K4(H2P2O7)2·H2O (#15), V_{O}, at (0, 0.5, 0.25) on a 4e lattice site; HSE (remark: further charges may be stable); (2+/0) transition level above the valence band 2.69 eV; (2+/0) transition level below the conduction band 4.42 eV
Sr2MgBiSb (#36); r2SCAN with spin–orbit coupling (remark: The undoped crystal's own electrons and holes change the coefficient by 10 μV/K or more up to 10¹⁸ per cm³ at 900 K, and the second set's often at heavier doping and lower temperature too. Those values hang on the gap, and on giving electrons and holes the same relaxation time. r2SCAN usually makes a gap too narrow. HSE06 gives these bands a gap of 0.88 eV); intrinsic Seebeck coefficient along the a axis at 600 K -341 uV/K; intrinsic Seebeck coefficient along the a axis at 900 K -258 uV/K; undoped b-axis Seebeck coefficient at 600 K -129 uV/K; undoped b-axis Seebeck coefficient at 900 K -54 uV/K; Seebeck coefficient along c at zero doping and T = 600 K 152 uV/K; Seebeck coefficient along c at zero doping and T = 900 K 90 uV/K
orthorhombic WTe2; r2SCAN+rVV10; a-axis thermal pressure coefficient at room temperature 1.6 MPa/K; compressive thermal stress along b per unit temperature rise in a fixed cell at room temperature 1.7 MPa/K; c-axis thermal pressure coefficient at room temperature 0.40 MPa/K
LaAlTe2 (Pm), holes; r2SCAN with spin–orbit coupling (remark: The undoped crystal's own electrons and holes change the coefficient by 10 μV/K or more up to 10¹⁸ per cm³ at 600 K and up to 10¹⁹ at 900 K, and the second set's often at heavier doping and lower temperature too. Those values hang on the gap, and on giving electrons and holes the same relaxation time. r2SCAN usually makes a gap too narrow. HSE06 gives these bands a gap of 0.56 eV); maximum S²σ/τ at room temperature for abs(S) ≥ 100 μV/K 4.3 ×10¹⁰ W/(m K² s); maximum S²σ/τ at 600 K for abs(S) ≥ 100 μV/K 14 ×10¹⁰ W/(m K² s); maximum S²σ/τ at 900 K for abs(S) ≥ 100 μV/K 41 ×10¹⁰ W/(m K² s)
Sr2GdSbO6 (P21/c); HSE; theoretical minimum direct band gap 5.77 eV; theoretical fundamental gap including spin–orbit effects 5.58 eV
CsYbCl3 (#221); r2SCAN+rVV10; CBM effective mass 0.38 m₀
Rb2ThPbS4 (#10); GGA-PBEsol; total (electronic + ionic) dielectric constant 16.5
tungsten diselenide/MgPSe3 heterobilayer; r2SCAN+rVV10; binding energy between the layers 14.5 meV/Å²; interlayer distance 3.62 angstrom; interface dipole potential step 0.0436 eV
FrRhF6 (R-3); r²SCAN; Néel transition temperature 6.1 K; magnetic ordering temperature in the mean-field approximation 8.6 K; θ_CW -8.8 K; total magnon bandwidth W_mag 2.3 meV; maximum spin wave speed c_max 1.1 km/s
Y2SiO4Se (#57), valence-band holes; HSE06 with spin–orbit coupling; thermoelectric power at 600 K and a carrier density of 1e+18 cm⁻³ 718 uV/K; thermoelectric power at 600 K and a carrier density of 1e+19 cm⁻³ 520 uV/K; thermoelectric power at 600 K and a carrier density of 1e+20 cm⁻³ 321 uV/K; thermoelectric power at 600 K and a carrier density of 1e+21 cm⁻³ 118 uV/K
BaMg9Al2 (#141); r²SCAN; 400–700 nm absorption cross section per volume of a sphere in water in the small-particle limit 9.4 μm²/μm³; 700–1350 nm absorption cross section per volume of a sphere in water in the small-particle limit 2.6 μm²/μm³
C2H6Br5SeTa (#36), pressure: 4 GPa; HSE06+D3(BJ); theoretical minimum direct band gap 2.647 eV
Sn0.257Ba0.743Te (#225), random solid solution; r2SCAN+rVV10; mixing enthalpy ΔH_mix 45.3 meV per atom; regular-solution interaction parameter 0.474 eV per shared site; ρ 5.31 g/cm³; unit-cell volume increase over the Vegard value 1.8 %
SnNS (#14), electron transport; HSE06 with spin–orbit coupling; maximum PF/τ at room temperature 17 ×10¹⁰ W/(m K² s); maximum PF/τ at 600 K 47 ×10¹⁰ W/(m K² s)
Bi2WO4(TeO3)2 (C2/c), electrons; r2SCAN with spin–orbit coupling; thermoelectric power at 900 K and a carrier density of 1e+18 cm⁻³ -698 uV/K; thermoelectric power at 900 K and a carrier density of 1e+19 cm⁻³ -500 uV/K; thermoelectric power at 900 K and a carrier density of 1e+20 cm⁻³ -302 uV/K; thermoelectric power at 900 K and a carrier density of 1e+21 cm⁻³ -109 uV/K
CdAl2Cl8 (Pc); r2SCAN+rVV10; Al–Cl nearest-neighbor distance 2.08 angstrom; Cd–Cl nearest-neighbor distance 2.60 angstrom
HfRuIrIn (#216); r²SCAN; imaginary part of the interband dielectric function at 3 eV 17; imaginary part of the interband dielectric function at 5 eV 18
K3AlO3 (C2/m); G0W0@r2SCAN; theoretical minimum direct band gap (G0W0+SOC) 5.86 eV; theoretical ΔE_g (direct minus fundamental, SOC-corrected G0W0) 0.02 eV
MgNiP2O7 (#2); r2SCAN+U; elastic tensor component C11 156 GPa; elastic tensor component C12 88.5 GPa; elastic tensor component C13 85.3 GPa; elastic tensor component C22 279 GPa; elastic tensor component C23 72.0 GPa; elastic tensor component C33 205 GPa
CoInTiS3 (#11); r2SCAN+rVV10 (remark: without LO-TO splitting); highest optical phonon frequency at Γ 378 cm^-1
AgMn3Cr8S16 (#160); r²SCAN; magnetization M 1.36 μB/atom
SrYAu2Ge2 (#164); r²SCAN; formation energy from the elements -0.83 eV atom⁻¹
NbRhSi (#62), electron transport; r2SCAN with spin–orbit coupling (remark: The undoped crystal's own electrons and holes change the coefficient by 10 μV/K or more up to 10²¹ per cm³ at 300 K, up to 10²¹ at 600 K and up to 10²¹ at 900 K, and the second set's often at heavier doping and lower temperature too. Those values, of which some even have their sign reversed, hang on the overlap, and on giving electrons and holes the same relaxation time. HSE06 gives these bands no gap); maximum PF/τ at room temperature 0.093 ×10¹⁰ W/(m K² s); maximum PF/τ at 600 K 0.33 ×10¹⁰ W/(m K² s); maximum PF/τ at 900 K 0.78 ×10¹⁰ W/(m K² s)
Ag2NiRhF8 (P2/m); r2SCAN+U; formation energy from the elements -1.70 eV atom⁻¹
GaAs/Si0.125Ge0.875 on GaAs(110); HSE06 with spin–orbit coupling (remark: this method failed a lab check: barrier for electrons); conduction-band edge of Si0.125Ge0.875 above that of GaAs -0.038 eV
Ca2CoNi3Ge4 (P-4m2); r²SCAN; principal component of the electric field gradient at the calcium site 0.64 ×10²¹ V/m²; Ca quadrupolar asymmetry parameter η_Q 0.31; absolute value of the nuclear quadrupole coupling constant of calcium 0.631 MHz; highest NQR transition frequency for Ca 0.134 MHz; principal component of the electric field gradient at the cobalt site -1.39 ×10²¹ V/m²; Co quadrupolar asymmetry parameter η_Q 0.00
Cs2Al2Si3O10 (#43); r²SCAN; effective e_33 along the optimum direction 0.34 C/m2; maximum longitudinal piezoelectric coefficient d_33* 3.9 pC/N; maximum shear piezoelectric response d_shear 9.2 pC/N; magnitude of the hydrostatic piezoelectric coefficient d_h 3.9 pC/N; maximum longitudinal piezoelectric voltage coefficient 63.2 mV m/N; largest squared electromechanical coupling coefficient for thickness vibration 2.1 %
rocksalt ScSe (#225); r²SCAN; magnetization M 0.00 μB/atom
Li2BeB2O5 (#15); r²SCAN; B–O nearest-neighbor distance 1.35 angstrom; Be–O nearest-neighbor distance 1.64 angstrom; Li–O nearest-neighbor distance 1.93 angstrom
MnFeGe (P-62m); r2SCAN with spin–orbit coupling; orbital moment per Fe atom (M ∥ c) 0.106 μB
Sr2Ag4In5 (Immm); r²SCAN; maximum ρλ over the transport axes 20.4 ×10⁻¹⁶ Ω m²
Fe3OF5 (#4); r2SCAN+U; n(Fe 3d) per atom summed over filled states 6.0; centroid of the occupied Fe 3d PDOS (E_VBM = 0) -4.37 eV; n(O 2p) per atom summed over filled states 5.2; centroid of the occupied O 2p PDOS (E_VBM = 0) -3.32 eV; n(F 2p) per atom summed over filled states 5.7; centroid of the occupied F 2p PDOS (E_VBM = 0) -5.62 eV